With HSE06+D3, we obtain for alpha-nitrogen (N) (remark: doubtful: the pseudopotential, basis or grid may have caused an error) a volume of the unit cell of 170.6 Å³ and a number of atoms in the cell of 8.

With DFT (PBEsol), we obtain for La2PtZnGe2 [P-6m2] a volume of the unit cell of 135.4 Å³, a number of atoms in the cell of 6 and a volume per atom of 22.56 Å³.

Calculations on orthorhombic RhNiF7 [C222_1] with r2SCAN+U yield a unit cell volume of 437.4 Å³ and a number of atoms in the cell of 36.

With r2SCAN+rVV10, we obtain for Li11Bi2I5 [R3m] a unit-cell volume (hexagonal axes, 54 atoms) of 1469 Å³.

With r2SCAN+D3(BJ), we obtain for trigonal YI [P-3m1] a unit cell volume of 142.2 Å³, a number of atoms in the cell of 4 and a volume per atom of 35.55 Å³.

With DFT (PBE), we obtain for FeNi [Pnma] a volume of the conventional unit cell (Z = 4) of 90.80 Å³.

With DFT (r2SCAN), we obtain for Mg3GeO5 [P63/mmc] a volume of the unit cell (18 atoms) of 182.5 Å³.

With HSE12+SOC, we obtain for Sc5PdSi4 [P4/mmm] a volume of the unit cell (Z = 1) of 179.6 Å³.

With DFT (r2SCAN), we obtain for UW3N6 [P63/mcm] a unit cell volume of 239.4 Å³, a number of formula units Z of 2 and a volume per atom of 11.97 Å³.

With DFT (r2SCAN), we obtain for tetragonal AuNaK2H5 [I4/mcm] a cell volume of 614.5 Å³ and a number of atoms in the cell of 36.

With DFT (r2SCAN), we obtain for monoclinic Al2GaIn2Sb5 [Cm] a cell volume V (20 atoms) of 630.9 Å³.

With r2SCAN+rVV10, we obtain for rhombohedral SrLiN [R3m] a unit cell volume (hexagonal axes, 9 atoms) of 149.2 Å³.

Calculations on cubic ordered Sr0.75Ca0.25O [Pm-3m] with PBEsol+U yield a volume of the unit cell of 128.6 Å³, a number of atoms in the cell of 8 and a volume per atom of 16.07 Å³.

With MACE-MPA-0 (machine-learned potential), we obtain for cubic InNiPdY [F-43m] a volume of the conventional unit cell of 299.4 Å³, a number of atoms in the cell of 16 and a volume per atom of 18.71 Å³.

Calculations on LaThAl2 [Pmmn] with DFT (PBEsol) yield a unit cell volume of 215.5 Å³ and a number of formula units Z of 2.

Calculations on tetragonal SnAlLa [I4_1md] with DFT (r2SCAN) yield a volume of the unit cell (Z = 4) of 324.2 Å³.

With DFT (PBE), we obtain for orthorhombic MoTaGe2Si2 [Amm2] a volume of the unit cell of 180.6 Å³ and a number of formula units Z of 2.

Calculations on orthorhombic OsNi2Re2 [Ama2] with DFT (r2SCAN) yield a volume of the unit cell (Z = 4) of 257.0 Å³.

With HSE06+D3(BJ), we obtain for PtSnS4 [C2/m] a unit cell volume of 236.9 Å³ and a number of atoms in the cell of 12.

Calculations on trigonal Nb2C [P-3m1] with rev-vdW-DF2 yield a volume of the conventional unit cell of 41.99 Å³ and a number of atoms in the cell of 3.

Calculations on monoclinic TiPu2Tl3Te6 [C2/m] with r2SCAN+rVV10 yield a unit cell volume (24 atoms) of 800.2 Å³.

With r2SCAN+rVV10, we obtain for Cd3S2Se [C2/c] a unit cell volume of 500.8 Å³ and a number of atoms in the cell of 24.

With PBEsol+D3, we obtain for monoclinic NaTe [C2/m] a unit cell volume (8 atoms) of 224.4 Å³.

Calculations on monoclinic PdFe3 [C2/m] with DFT (PBEsol) yield a unit cell volume (Z = 4) of 197.5 Å³.